DFT results

Crystal, Space group, Functional, net magnetic moment μ [μB/atom]
Mn13Fe2, P-1, DFT (r2SCAN), 0.00